First-principles data

Task: estimate the r²SCAN result for Ba3Ga4Mg [Pmmn].
Answer: Drude plasma frequency 1.52 eV, r.m.s. Fermi speed 2.53 ×10⁵ m/s, λ × ρ0 68.8 ×10⁻¹⁶ Ω m², plasma frequency along the direction where it is lowest 0.86 eV, largest principal value of ωp 1.89 eV and product of resistivity and electron mean free path along the most favourable axis 51.6 ×10⁻¹⁶ Ω m²

Task: estimate the r²SCAN result for SrAg2Ga2 [P4/nmm].
Answer: Drude plasma frequency 5.35 eV, r.m.s. Fermi speed 7.30 ×10⁵ m/s, λ × ρ0 13.1 ×10⁻¹⁶ Ω m², plasma frequency along the direction where it is lowest 3.66 eV, largest principal value of ωp 6.02 eV and product of resistivity and electron mean free path along the most favourable axis 10.2 ×10⁻¹⁶ Ω m²

Task: estimate the r²SCAN result for AsIn2Pd8 [Immm].
Answer: Drude plasma frequency 4.51 eV, r.m.s. Fermi speed 5.60 ×10⁵ m/s, λ × ρ0 14.4 ×10⁻¹⁶ Ω m², plasma frequency along the direction where it is lowest 3.71 eV, largest principal value of ωp 5.17 eV and product of resistivity and electron mean free path along the most favourable axis 10.4 ×10⁻¹⁶ Ω m²

Q: What does r²SCAN give for La3Fe13B2 [P6/mmm]?
A: The Drude plasma frequency is 2.81 eV, the r.m.s. Fermi speed is 2.77 ×10⁵ m/s, the λ × ρ0 is 21.7 ×10⁻¹⁶ Ω m², the plasma frequency along the direction where it is lowest is 2.52 eV, the largest principal value of ωp is 3.32 eV and the product of resistivity and electron mean free path along the most favourable axis is 20.7 ×10⁻¹⁶ Ω m².

Task: estimate the r²SCAN result for AuGaV [C2/m].
Answer: Drude plasma frequency 3.73 eV, r.m.s. Fermi speed 5.13 ×10⁵ m/s, λ × ρ0 20.5 ×10⁻¹⁶ Ω m², plasma frequency along the direction where it is lowest 2.30 eV, largest principal value of ωp 4.84 eV and product of resistivity and electron mean free path along the most favourable axis 13.5 ×10⁻¹⁶ Ω m²

Q: What does r²SCAN give for Al4IrLa2Pd3 [P-4m2]?
A: The Drude plasma frequency is 3.96 eV, the r.m.s. Fermi speed is 4.07 ×10⁵ m/s, the λ × ρ0 is 13.9 ×10⁻¹⁶ Ω m², the plasma frequency along the direction where it is lowest is 2.61 eV, the largest principal value of ωp is 4.48 eV and the product of resistivity and electron mean free path along the most favourable axis is 10.7 ×10⁻¹⁶ Ω m².

Q: What does r²SCAN give for AgLaZn [Imm2]?
A: The Drude plasma frequency is 3.31 eV, the r.m.s. Fermi speed is 4.12 ×10⁵ m/s, the λ × ρ0 is 21.3 ×10⁻¹⁶ Ω m², the plasma frequency along the direction where it is lowest is 2.49 eV, the largest principal value of ωp is 3.88 eV and the product of resistivity and electron mean free path along the most favourable axis is 18.1 ×10⁻¹⁶ Ω m².

Q: What does r²SCAN give for Al2BRu2Sr [P4/mmm]?
A: The Drude plasma frequency is 3.87 eV, the r.m.s. Fermi speed is 5.13 ×10⁵ m/s, the λ × ρ0 is 17.3 ×10⁻¹⁶ Ω m², the plasma frequency along the direction where it is lowest is 3.74 eV, the largest principal value of ωp is 3.93 eV and the product of resistivity and electron mean free path along the most favourable axis is 16.5 ×10⁻¹⁶ Ω m².

Q: What does r²SCAN give for Sc3NiSi3 [Pnma]?
A: The Drude plasma frequency is 1.97 eV, the r.m.s. Fermi speed is 2.19 ×10⁵ m/s, the λ × ρ0 is 29.7 ×10⁻¹⁶ Ω m², the plasma frequency along the direction where it is lowest is 1.78 eV, the largest principal value of ωp is 2.17 eV and the product of resistivity and electron mean free path along the most favourable axis is 24.4 ×10⁻¹⁶ Ω m².

Task: estimate the r²SCAN result for Sr2Rh3CuGa4 [P-4m2].
Answer: Drude plasma frequency 4.34 eV, r.m.s. Fermi speed 5.23 ×10⁵ m/s, λ × ρ0 14.2 ×10⁻¹⁶ Ω m², plasma frequency along the direction where it is lowest 3.20 eV, largest principal value of ωp 4.81 eV and product of resistivity and electron mean free path along the most favourable axis 11.5 ×10⁻¹⁶ Ω m²

Task: estimate the r²SCAN result for RhRuY [Imma].
Answer: Drude plasma frequency 4.35 eV, r.m.s. Fermi speed 4.16 ×10⁵ m/s, λ × ρ0 11.4 ×10⁻¹⁶ Ω m², plasma frequency along the direction where it is lowest 3.40 eV, largest principal value of ωp 5.39 eV and product of resistivity and electron mean free path along the most favourable axis 7.52 ×10⁻¹⁶ Ω m²

Q: What does r²SCAN give for shandite-type Ni3Pb2Se2?
A: The Drude plasma frequency is 2.29 eV, the r.m.s. Fermi speed is 2.84 ×10⁵ m/s, the λ × ρ0 is 32.6 ×10⁻¹⁶ Ω m², the plasma frequency along the direction where it is lowest is 2.06 eV, the largest principal value of ωp is 2.40 eV and the product of resistivity and electron mean free path along the most favourable axis is 30.3 ×10⁻¹⁶ Ω m².

Task: estimate the r²SCAN result for AlCuGa [P4/nmm].
Answer: Drude plasma frequency 7.88 eV, r.m.s. Fermi speed 11.6 ×10⁵ m/s, λ × ρ0 9.68 ×10⁻¹⁶ Ω m², plasma frequency along the direction where it is lowest 7.29 eV, largest principal value of ωp 8.16 eV and product of resistivity and electron mean free path along the most favourable axis 9.04 ×10⁻¹⁶ Ω m²

Task: estimate the r²SCAN result for MoMn2Pt9 [P4/mmm].
Answer: Drude plasma frequency 3.99 eV, r.m.s. Fermi speed 3.69 ×10⁵ m/s, λ × ρ0 12.9 ×10⁻¹⁶ Ω m², plasma frequency along the direction where it is lowest 2.67 eV, largest principal value of ωp 4.51 eV and product of resistivity and electron mean free path along the most favourable axis 10.3 ×10⁻¹⁶ Ω m²

Q: What does r²SCAN give for Ir3Se4Te2 [C2/m]?
A: The Drude plasma frequency is 2.05 eV, the r.m.s. Fermi speed is 3.26 ×10⁵ m/s, the λ × ρ0 is 43.2 ×10⁻¹⁶ Ω m², the plasma frequency along the direction where it is lowest is 1.18 eV, the largest principal value of ωp is 2.50 eV and the product of resistivity and electron mean free path along the most favourable axis is 27.7 ×10⁻¹⁶ Ω m².

Task: estimate the r²SCAN result for MgPt9Zr2 [P4/mmm].
Answer: Drude plasma frequency 3.72 eV, r.m.s. Fermi speed 4.00 ×10⁵ m/s, λ × ρ0 16.7 ×10⁻¹⁶ Ω m², plasma frequency along the direction where it is lowest 3.49 eV, largest principal value of ωp 3.82 eV and product of resistivity and electron mean free path along the most favourable axis 15.5 ×10⁻¹⁶ Ω m²

Q: What does r²SCAN give for AlNiPtZn [F-43m]?
A: The Drude plasma frequency is 7.27 eV, the r.m.s. Fermi speed is 7.69 ×10⁵ m/s and the λ × ρ0 is 7.44 ×10⁻¹⁶ Ω m².

Task: estimate the r2SCAN+U result for Ni(NO3)3 [Ima2].
Answer: Drude plasma frequency 0.96 eV, r.m.s. Fermi speed 2.16 ×10⁵ m/s, λ × ρ0 124 ×10⁻¹⁶ Ω m², plasma frequency along the direction where it is lowest 0.91 eV, largest principal value of ωp 1.02 eV and product of resistivity and electron mean free path along the most favourable axis 108 ×10⁻¹⁶ Ω m²

Q: What does r²SCAN give for AlGa5Y [P4/mmm]?
A: The Drude plasma frequency is 7.02 eV, the r.m.s. Fermi speed is 10.4 ×10⁵ m/s, the λ × ρ0 is 10.9 ×10⁻¹⁶ Ω m², the plasma frequency along the direction where it is lowest is 6.86 eV, the largest principal value of ωp is 7.34 eV and the product of resistivity and electron mean free path along the most favourable axis is 9.69 ×10⁻¹⁶ Ω m².

Task: estimate the r²SCAN result for Ca3ZnGe3 [C2/m].
Answer: Drude plasma frequency 1.39 eV, r.m.s. Fermi speed 2.98 ×10⁵ m/s, λ × ρ0 85.1 ×10⁻¹⁶ Ω m², plasma frequency along the direction where it is lowest 1.10 eV, largest principal value of ωp 1.64 eV and product of resistivity and electron mean free path along the most favourable axis 70.1 ×10⁻¹⁶ Ω m²

Q: What does r²SCAN give for Mg3AgGa4 [Immm]?
A: The Drude plasma frequency is 7.24 eV, the r.m.s. Fermi speed is 11.2 ×10⁵ m/s, the λ × ρ0 is 11.3 ×10⁻¹⁶ Ω m², the plasma frequency along the direction where it is lowest is 5.05 eV, the largest principal value of ωp is 8.17 eV and the product of resistivity and electron mean free path along the most favourable axis is 9.11 ×10⁻¹⁶ Ω m².

Q: What does r²SCAN give for Au3Ga3Y [P21/m]?
A: The Drude plasma frequency is 4.39 eV, the r.m.s. Fermi speed is 6.05 ×10⁵ m/s, the λ × ρ0 is 16.9 ×10⁻¹⁶ Ω m², the plasma frequency along the direction where it is lowest is 3.21 eV, the largest principal value of ωp is 5.99 eV and the product of resistivity and electron mean free path along the most favourable axis is 9.27 ×10⁻¹⁶ Ω m².

Task: estimate the r²SCAN result for BaPt2CuGa4 [R-3m].
Answer: Drude plasma frequency 5.37 eV, r.m.s. Fermi speed 7.33 ×10⁵ m/s, λ × ρ0 13.5 ×10⁻¹⁶ Ω m², plasma frequency along the direction where it is lowest 2.94 eV, largest principal value of ωp 6.24 eV and product of resistivity and electron mean free path along the most favourable axis 10.4 ×10⁻¹⁶ Ω m²

Task: estimate the r²SCAN result for MgSr2Zn3 [Imm2].
Answer: Drude plasma frequency 4.72 eV, r.m.s. Fermi speed 5.70 ×10⁵ m/s, λ × ρ0 13.7 ×10⁻¹⁶ Ω m², plasma frequency along the direction where it is lowest 4.66 eV, largest principal value of ωp 4.76 eV and product of resistivity and electron mean free path along the most favourable axis 13.1 ×10⁻¹⁶ Ω m²